Simulation summary

We ran r2SCAN on NdGdO3 (Pna21) (remark: 4f moments left out) and found that its total magnetic moment per atom is 0.0 Bohr magnetons per atom.

We ran LDA on TiMnRhSn (F-43m) (on the lattice of TiMnCoSn) and found that its total magnetic moment per atom is 0.0 Bohr magnetons per atom.

We ran LAK on orthorhombic LiSi2P3 (Cmc21) and found that its total magnetic moment per atom is 0.0 Bohr magnetons per atom.

When monoclinic vanadium ferrite (C2/m) is calculated with r²SCAN+U, the total magnetic moment per atom is 0.1 Bohr magnetons per atom. Experiment gives Fe2VO4 (spinel, Fd-3m) a saturation moment per atom of 0.109 μB (4.2 K).

When NaYUS4 (Imma) is calculated with r²SCAN+rVV10, the total magnetic moment per atom is 0.0 Bohr magnetons per atom.

When KAcCoO4 (P21/m) is calculated with r²SCAN+U, the total magnetic moment per atom is 0.0 Bohr magnetons per atom.

We ran r2SCAN on tetragonal NbNi2B2 (I4/mmm) (remark: the magnetic order is undecided) and found that its total magnetic moment per atom is 0.0 Bohr magnetons per atom.

We ran r2SCAN on orthorhombic ZrTiAl (Cmcm) and found that its total magnetic moment per atom is 0.0 Bohr magnetons per atom.

When tetragonal SrCuSF (P4/nmm) is calculated with rev-vdW-DF2, the total magnetic moment per atom is 0.0 Bohr magnetons per atom.

When Cu8Ti15TaO40 (P1) is calculated with HSE06 (remark: the magnetic order is undecided), the total magnetic moment per atom is 0.1 Bohr magnetons per atom.

We ran r2SCAN on trigonal CoBi2O6 (P-31m) ([0001] axis strained uniaxially by +2.4%) (remark: doubtful: two programs disagree under PBEsol) and found that its total magnetic moment per atom is 0.3 Bohr magnetons per atom.

We ran r2SCAN on orthorhombic NiBe2B (Pnma) and found that its total magnetic moment per atom is 0.0 Bohr magnetons per atom.